Computed values

[DFT-r2SCAN] Ce2CdO2Se2 [P42/nmc], at 600 K: median speed (heat carriers along the worst direction) = 1.9 km/s, median lifetime (heat carriers along the worst direction) = 27 ps
[HSE06 + spin-orbit coupling] In0.4375Al0.5Ga0.0625P/AlAs0.625P0.375 on GaAs(110): hole barrier from the first layer into the second = -0.091 eV, computed first layer's gap = 2.187 eV, computed second layer's gap = 1.986 eV
[DFT-r2SCAN] Pt₆HfSc [Fm3̄m, #225]: formation energy = -1.15 eV per atom
[DFT-r2SCAN] IrRu₂Cr [Pnma, #62]: formation energy = -0.03 eV per atom
[DFT-r2SCAN] Th2Rh5Ge2 [P4/mmm]: states at the Fermi level per eV per atom of its element (Th 6d) = 0.22, states at the Fermi level per eV per atom of its element (Th 5f) = 0.085, states at the Fermi level per eV per atom of its element (Rh 4d) = 0.28, states at the Fermi level per eV per atom of its element (Ge 4s) = 0.022, states at the Fermi level per eV per atom of its element (Ge 4p) = 0.16
[r²SCAN+rVV10 with HSE06 band edges] Pt(111) on HfSiO4(100) (zircon structure): electron barrier = 3.47 eV
[r²SCAN+rVV10] C₁₂H₈CdI₂N₄O [P2₁, #4]: electrons per atom (filled shells, Cd 4d) = 10, band centre from the valence band top (filled shells, Cd 4d) = -7.08 eV, electrons per atom (filled shells, C 2p) = 2.6, band centre from the valence band top (filled shells, C 2p) = -5.46 eV, electrons per atom (filled shells, O 2p) = 3.9, band centre from the valence band top (filled shells, O 2p) = -6.47 eV
[MS-B86bl] Ti17O47 [P2/m] (remark: doubtful: it includes the strain energy of another functional's geometry): formation energy = -1.87 eV per atom
[DFT-HSE06] Zn₂PdLaCa [Imm2, #44], -1.2% (100) biaxial strain: density of states within about 0.2 eV of the Fermi level = 0.618 states/eV per atom, energy relative to the unstrained cell = 2.160 meV/atom, mean in-plane stress, positive in tension = -1.255 GPa
[PBEsol + spin-orbit coupling] NaCl-type ScSb: plasma energy = 3.0 eV, root mean square Fermi speed = 0.67 ×10⁶ m/s, states of both spins at Fermi level = 0.19 per eV per atom, electron phonon coupling lambda = 0.12, transport electron phonon coupling = 0.13, phonon energy below which half of the transport coupling lies = 26 meV
[DFT-r2SCAN] ScHf3Ni2 [Pmc21]: field gradient Vzz (Sc) = -1.48 ×10²¹ V/m², field gradient's asymmetry (Sc) = 0.26, quadrupole coupling size (Sc) = 7.85 MHz, highest NQR line (Sc) = 1.67 MHz
[DFT-HSE06] SnZnCuAgTe₄ [I4̄, #82] (remark: k-mesh untested): lattice thermal conductivity along a at 300 K by the Boltzmann equation in HSE06 = 3.73 W/(m K), lattice thermal conductivity along b at 300 K by the Boltzmann equation in HSE06 = 3.73 W/(m K), lattice thermal conductivity along c at 300 K by the Boltzmann equation in HSE06 = 2.91 W/(m K), mean lattice thermal conductivity with one isotope of each element at 300 K by the Boltzmann equation in HSE06 = 3.49 W/(m K), lattice thermal conductivity in its best direction at 300 K by the Boltzmann equation in HSE06 = 3.73 W/(m K)
[DFT-r2SCAN] Mo₃Ga₄Mn₂BeMgO₁₆ [P6₃mc, #186]: free path beyond which half of the heat is carried at 300 K by the Boltzmann equation in r2SCAN = 54.1 nm, share of the heat-carrying phonons' scattering that is by four-phonon collisions at 300 K by the Boltzmann equation in r2SCAN = 5.2 %
[DFT-PBEsol] Al₃Ru₂ [I4/mmm, #139]: density of states within about 0.2 eV of the Fermi level = 0.280 states/eV per atom, Drude plasma energy (mean over directions) = 4.310 eV, Drude plasma energy (in the basal plane) = 4.844 eV, Drude plasma energy (along c) = 2.969 eV, resistivity times mean free path, ρλ (mean over directions) = 16.75 10⁻¹⁶ Ω m², resistivity times mean free path, ρλ (in the basal plane) = 13.61 10⁻¹⁶ Ω m²
[r²SCAN+rVV10] AgYBaTe₂Se [Cmcm, #63]: shear modulus = 26.5 GPa, Young's modulus = 66.7 GPa, Poisson ratio = 0.26, density = 6.16 g/cm³, hydrostatic bulk modulus = 45.2 GPa, universal anisotropy index = 0.18
[DFT-r2SCAN] ZnSn₀.₃₇₅Ge₀.₆₂₅P₂ [I4̄2d, #122], random-alloy phase: mean nearest neighbour distances (Sn–P) = 2.50 Å, mean nearest neighbour distances (Ge–P) = 2.35 Å
[DFT-r2SCAN] Au₃Y [Pmmn, #59]: interband ε2 (0.5 eV) = 71, interband ε2 (0.75 eV) = 72, interband ε2 (1 eV) = 43, interband ε2 (1.25 eV) = 26, interband ε2 (1.5 eV) = 19, interband ε2 (2 eV) = 15
[DFT-r2SCAN] UBaSiO₆ [P4₂/m, #84]: volume = 16.6 Å³ per atom
[DFT-r2SCAN] NiMo [P2₁/m, #11]: states at the Fermi level = 0.89 per eV per atom
[DFT-PBEsol] Sn₂Co₄CuMn [P4/mmm, #123], ε_biax = +1.5% in the (001) plane, all other strains zero: density of states within about 0.4 eV of the Fermi level = 0.985 states/eV per atom, spin polarisation near the Fermi level = -22.28 %, largest spin moment on one atom = 3.118 μB, energy relative to the unstrained cell = 5.814 meV/atom, mean in-plane stress, positive in tension = 4.725 GPa
[DFT-r2SCAN] AlCrO3 [R-3]: Neel temperature = 197 K, mean field temperature = 406 K, Curie Weiss temperature = -406 K, magnon bandwidth = 73 meV, fastest magnon speed = 22 km/s, slowest magnon speed = 7.0 km/s
[r²SCAN+rVV10] Y₄As₃ [R3̄m, #166]: elastic constant (C11) = 121 GPa, elastic constant (C12) = 44.3 GPa, elastic constant (C13) = 40.5 GPa, elastic constant (C33) = 97.8 GPa, elastic constant (C44) = 41.1 GPa, elastic constant (C14) = -3.0 GPa
[DFT-r2SCAN] PtV₅Nb₃ [Imm2, #44]: density of states within about 0.2 eV of the Fermi level = 0.945 states/eV per atom
[r²SCAN + spin-orbit coupling] Nd3InC [Pm-3m] (remark: The undoped crystal's own electrons and holes change the coefficient by 10 μV/K or more up to 10²¹ per cm³ at 300 K, up to 10²¹ at 600 K and up to 10²¹ at 900 K, and the second set's often at heavier doping and lower temperature too. Those values hang on the overlap, and on giving electrons and holes the same relaxation time. r2SCAN can close a real gap. In the DFT code and without spin-orbit coupling, HSE06 gives these bands no gap): undoped Seebeck coefficient (300 K) = 13 μV/K, undoped Seebeck coefficient (600 K) = 25 μV/K, undoped Seebeck coefficient (900 K) = 27 μV/K
[DFT-r2SCAN] Al₁₇Cr₃₆C₁₈ [P6̄m2, #187], treated as non-magnetic: formation energy = -0.04 eV per atom
[r²SCAN+U] Pb2CeMnO6 [C2/m]: hole mass (at 11° from the normal to the bc plane) = 0.62 m_e, hole mass (at 11° from c) = 0.82 m_e, hole mass (along b) = 1.0 m_e
[DFT-r2SCAN] double perovskite OsScSr₂O₆: electron effective mass = 0.76 electron masses
[RPBE] Bi₃Ba₅O(100) [I4/mcm, #140] (remark: relaxed again to a volume 8% larger than its try's): adsorption energy of C by RPBE = 4.34 eV
[r²SCAN+rVV10] C2/c GdNbO₄ (221̄) on top of C2/c BiO₂ (111): work of separation = 1.66 J/m², shortest distance across = 2.13 Å, interface dipole = -0.66 eV
[r²SCAN+rVV10] Fd3̄m Si (111) on top of Pmn2₁ Cu₂MgSiSe₄ (010): shortest distance across = 2.26 Å
[r²SCAN + spin-orbit coupling] Y₃PO₃ [C2/m, #12], electron carriers: Seebeck coefficient at 600 K (doping 1e+18 per cm³) = -748 μV/K, Seebeck coefficient at 600 K (doping 1e+19 per cm³) = -550 μV/K, Seebeck coefficient at 600 K (doping 1e+20 per cm³) = -353 μV/K, Seebeck coefficient at 600 K (doping 1e+21 per cm³) = -167 μV/K
[DFT-r2SCAN] Np₂CdLiO₈ [C2/m, #12]: sizes of spin moments (with spin-orbit coupling, Np) = 0.38 μB, net spin moment (with spin-orbit coupling) = 0.85 μB per formula unit